First-principles data

When tetragonal AlPt3 (space group P4/mbm) is calculated with TM, the cell volume is 232.6 Å³ and the number of atoms in the cell is 16.

We ran optPBE-vdW on GePt2 (space group P6_3/mmc) and found that its unit cell volume (6 atoms) is 97.83 Å³.

When Ag2PdSn4 (space group C2/m) is calculated with optPBE-vdW, the conventional cell volume is 328.9 Å³ and the number of atoms in the cell is 14.

We ran HSE06+D3(BJ) on Br6IrLi2 (space group P-31m) and found that its cell volume (9 atoms) is 216.0 Å³.

We ran r2SCAN on Hf3O11Ta2 (space group P-1) and found that its cell volume (16 atoms) is 181.1 Å³.

When α-GeTe (space group R3m) is calculated with HSE06, the cell volume V (hexagonal axes, Z = 3) is 165.5 Å³.

When Ba2O6PrSb (space group Fm-3m) is calculated with PBEsol, the conventional cell volume (40 atoms) is 625.1 Å³ and the volume per atom is 15.63 Å³.

We ran r2SCAN on AgBO5U (space group Pbcm) and found that its unit cell volume (Z = 4) is 431.4 Å³ and its volume per atom is 13.48 Å³.